Simulation summary

We ran DFT-r2SCAN on chalcopyrite CuBS₂ and found that its isochoric heat capacity C_V at T = 50 K is 12.8 J/(mol K), its isochoric heat capacity C_V at T = 100 K is 33.2 J/(mol K), its isochoric heat capacity C_V at T = 200 K is 62.4 J/(mol K), its isochoric heat capacity C_V at T = 298 K is 78.0 J/(mol K), its isochoric heat capacity C_V at T = 600 K is 93.2 J/(mol K) and its isochoric heat capacity C_V at T = 1000 K is 97.2 J/(mol K). We ran r2SCAN+rVV10 on CsYbS₂ (P6₃/mmc) and found that its phonon contribution to the entropy (T = 50 K) is 22.8 J/(mol K), its phonon contribution to the entropy (T = 100 K) is 59.2 J/(mol K), its phonon contribution to the entropy (T = 200 K) is 114.8 J/(mol K), its phonon contribution to the entropy (T = 298 K) is 151.6 J/(mol K), its phonon contribution to the entropy (T = 600 K) is 219.2 J/(mol K) and its phonon contribution to the entropy (T = 1000 K) is 270.0 J/(mol K). When Cr₆Rh₅Ir (Immm) is calculated with DFT-r2SCAN, the energy of cohesion is 4.77 eV per atom, the DOS at E_F is 1.05 per eV per atom, the Sommerfeld parameter γ from the bare DOS at E_F is 29.8 mJ/(mol K²), the ρ is 10.36 g/cm3 and the formation enthalpy with spin-orbit coupling is -0.164 eV per atom. When Ba₂Ga₃Sn (Fmmm) is calculated with DFT-r2SCAN, the energy above the convex hull is 0.0 meV/atom, the energy of cohesion is 3.29 eV per atom, the DOS at E_F is 0.29 per eV per atom, the Sommerfeld parameter γ from the bare DOS at E_F is 4.14 mJ/(mol K²), the ρ is 5.48 g/cm3 and the formation enthalpy with spin-orbit coupling is -0.650 eV per atom. When Bi₆GaO₁₂ (R3̄) is calculated with DFT-r2SCAN, the energy above the convex hull is 141 meV/atom, the energy of cohesion is 3.84 eV per atom, the DOS at E_F is 0.56 per eV per atom, the Sommerfeld parameter γ from the bare DOS at E_F is 24.9 mJ/(mol K²), the ρ is 9.16 g/cm3 and the formation enthalpy with spin-orbit coupling is -1.022 eV per atom. When HgMnF₂ (R3̄m) is calculated with r2SCAN+U+rVV10, the energy above the convex hull is 156 meV/atom, the DOS at E_F is 0.013 per eV per atom, the Sommerfeld parameter γ from the bare DOS at E_F is 0.12 mJ/(mol K²), the ρ is 6.35 g/cm3 and the formation enthalpy with spin-orbit coupling is -2.037 eV per atom. When PdHCl5 (Cm) is calculated with r2SCAN+rVV10, the energy above the convex hull is 60 meV/atom, the energy of cohesion is 2.43 eV per atom, the DOS at E_F is 0.31 per eV per atom, the Sommerfeld parameter γ from the bare DOS at E_F is 5.18 mJ/(mol K²) and the ρ is 3.25 g/cm3. We ran DFT-r2SCAN on Y2Ti2O7 (C2/m) and found that its isochoric heat capacity C_V at T = 50 K is 33 J/(mol K), its isochoric heat capacity C_V at T = 100 K is 88 J/(mol K), its isochoric heat capacity C_V at T = 200 K is 166 J/(mol K), its isochoric heat capacity C_V at T = 298 K is 208 J/(mol K), its isochoric heat capacity C_V at T = 600 K is 253 J/(mol K) and its isochoric heat capacity C_V at T = 1000 K is 266 J/(mol K). When Fe4Zn (Fmmm) is calculated with DFT-r2SCAN, the energy above the convex hull is 9 meV/atom, the energy of cohesion is 4.03 eV per atom, the DOS at E_F is 0.52 per eV per atom, the Sommerfeld parameter γ from the bare DOS at E_F is 6.15 mJ/(mol K²) and the ρ is 7.94 g/cm3. We ran r2SCAN+rVV10 on Au₃In₂Bi₂ (C2/m) and found that its energy above the convex hull is 108 meV/atom, its energy of cohesion is 3.17 eV per atom, its DOS at E_F is 0.37 per eV per atom, its Sommerfeld parameter γ from the bare DOS at E_F is 6.09 mJ/(mol K²), its ρ is 11.94 g/cm3 and its formation enthalpy with spin-orbit coupling is -0.033 eV per atom. When La3Ni (Pnma) is calculated with DFT-r2SCAN, the energy of cohesion is 4.28 eV per atom, the DOS at E_F is 1.08 per eV per atom, the Sommerfeld parameter γ from the bare DOS at E_F is 10.20 mJ/(mol K²) and the ρ is 6.47 g/cm3. We ran DFT-r2SCAN on Ru₃Ir₅ (I4̄m2) and found that its energy above the convex hull is 11 meV/atom, its energy of cohesion is 6.85 eV per atom, its DOS at E_F is 0.88 per eV per atom, its Sommerfeld parameter γ from the bare DOS at E_F is 16.56 mJ/(mol K²), its ρ is 18.83 g/cm3 and its formation enthalpy with spin-orbit coupling is -0.042 eV per atom. When Pu₂Pt (Pnma) is calculated with DFT-r2SCAN, the energy of cohesion is 4.79 eV per atom, the DOS at E_F is 1.46 per eV per atom, the Sommerfeld parameter γ from the bare DOS at E_F is 10.32 mJ/(mol K²), the ρ is 14.84 g/cm3 and the formation enthalpy with spin-orbit coupling is -0.681 eV per atom. When CaMg metallic glass (atomic ratio Ca:Mg = 70:30) is calculated with DFT-r2SCAN (remark: a learned potential made the glass), the lattice vibrational entropy at 300 K is 4.91 k_B per atom and the zero-point vibrational energy is 23.4 meV/atom. We ran DFT-r2SCAN on CaRh₄As₃ (P4/mmm) and found that its energy above the convex hull is 38 meV/atom, its energy of cohesion is 4.80 eV per atom, its DOS at E_F is 0.40 per eV per atom, its Sommerfeld parameter γ from the bare DOS at E_F is 7.60 mJ/(mol K²) and its ρ is 8.32 g/cm3. When Zr₃Ni₂Cu₄ (P6̄2m) is calculated with DFT-r2SCAN, the energy above the convex hull is 6 meV/atom, the energy of cohesion is 4.95 eV per atom, the DOS at E_F is 0.57 per eV per atom, the Sommerfeld parameter γ from the bare DOS at E_F is 12.06 mJ/(mol K²) and the ρ is 7.98 g/cm3.